Simulation summary

When Cd₄PbTe₅ in #44 is calculated with PET-MAD-S 1.6+D3(BJ) (machine-learned potential), the cell volume V (20 atoms) is 734.4 Å³ and the volume per atom is 36.72 Å³.
When Li₂O in #136 is calculated with WC, the cell volume is 56.62 Å³ and the number of atoms in the cell is 6.
When PbSn₃Ru₂ in #42 is calculated with PET-OMat-S (machine-learned potential), the cell volume (24 atoms) is 495.2 Å³.
When Ni₄PtMn in #10 is calculated with DFT-HSE06, the volume of the conventional unit cell is 75.61 Å³ and the number of formula units Z is 1.
We ran DFT (LDA) on Zr2N2O in I4/mmm and found that its unit cell volume is 172.2 Å³, its number of formula units Z is 2 and its volume per atom is 17.22 Å³.
We ran DFT-r2SCAN on Co₃La₅ in #2 and found that its unit cell volume is 425.4 Å³ and its number of formula units Z is 2.
We ran DFT-r2SCAN on ZnRhCo₂Sc₄ in #166 and found that its unit cell volume (hexagonal axes, Z = 3) is 399.4 Å³.
When Al₈Cu in #139 is calculated with r²SCAN+rVV10, the conventional cell volume is 275.4 Å³ and the number of formula units Z is 2.
When rock salt MgTe is calculated with DFT-r2SCAN, the volume of the conventional unit cell (Z = 4) is 210.6 Å³.
When Zn₅Cu₄Ni in #123 is calculated with PET-OMat-S (machine-learned potential), the volume of the unit cell is 127.7 Å³ and the number of formula units Z is 1.
We ran PET-MAD-S 1.6 (machine-learned potential) on W₂NbTa₂C₅ in #166 and found that its volume of the unit cell (hexagonal axes) is 325.2 Å³ and its number of formula units Z is 3.
When MgCu2-type Pt₂Nd is calculated with r²SCAN+D4, the volume of the conventional unit cell (Z = 8) is 462.7 Å³.
When CaSrAs in #139 is calculated with r²SCAN+rVV10, the unit cell volume (12 atoms) is 354.7 Å³ and the volume per atom is 29.56 Å³.
We ran DFT-r2SCAN on LuLaP₂ in #123 and found that its volume of the unit cell is 98.87 Å³, its number of atoms in the cell is 4 and its volume per atom is 24.72 Å³.
When Ga4SeS3 in Pm is calculated with PET-MAD-S 1.6 (machine-learned potential) (remark: doubtful: it relaxed to a cell whose proportions differ from the given one's by over 8%), the cell volume V is 190.1 Å³, the number of formula units Z is 1 and the volume per atom is 23.76 Å³.
We ran DFT-PBEsol on Cr₂O in #164 (remark: not the ground state; doubtful) and found that its unit-cell volume (Z = 1) is 27.72 Å³.
We ran MACE-MPA-0 (machine-learned potential) on GaAlNSb in Pmm2 (remark: doubtful: it relaxed to a cell whose proportions differ from the given one's by over 8%) and found that its cell volume (4 atoms) is 73.98 Å³.
We ran r²SCAN+rVV10 on Pb₃Te₂Br₂ in #12 and found that its volume of the conventional unit cell is 505.1 Å³ and its number of formula units Z is 2.
We ran MACE-MPA-0 (machine-learned potential) on TiTaRu2 in P4/mmm and found that its cell volume V is 60.61 Å³ and its number of formula units Z is 1.
We ran DFT-r2SCAN on ZrPbSiO₅ in #15 and found that its unit cell volume (Z = 4) is 441.0 Å³ and its volume per atom is 13.78 Å³.
When ScGaN₂ in #115 is calculated with DFT-PBE, the unit cell volume (4 atoms) is 52.82 Å³.
We ran DFT (LDA) on GeGaSb₃Te₇ in #156 and found that its volume of the unit cell is 348.6 Å³ and its number of formula units Z is 1.
We ran PET-OMAD-S (machine-learned potential) on BiLaTe in #62 and found that its unit cell volume (12 atoms) is 383.4 Å³ and its volume per atom is 31.95 Å³.
We ran DFT (LDA) on PtRuW₂ in #47 and found that its unit cell volume is 57.95 Å³ and its number of atoms in the cell is 4.